Compound & Space group & Theory & Compressive thermal stress along a per unit temperature rise in a fixed cell at 300 K [MPa/K] & Compressive thermal stress along b per unit temperature rise in a fixed cell at 300 K [MPa/K] & Thermal pressure coefficient along the c axis at 300 K [MPa/K] \\
\hline
stannite Cu₂CdSnS₄ & No. 121 & r2SCAN & 2.1 & 2.1 & 1.9 \\
alpha-GaAsO₄ & - & r2SCAN & 1.0 & 1.0 & 0.69 \\
LiNbO3-type ZnTiO3 & R3c & r2SCAN & 4.9 & 4.9 & 3.7 \\
LaCrO3 & R-3c & r2SCAN+U & 3.4 & 3.4 & 5.8 \\
CdSiP₂ & No. 122 & r2SCAN & 1.4 & 1.4 & 0.98 \\
cotunnite HfO2 & Pnma & r2SCAN & 7.5 & 6.5 & 4.3 \\
Ag₃Mg₂SbO₆ & No. 151 & r2SCAN & 3.0 & 3.0 & 2.3 \\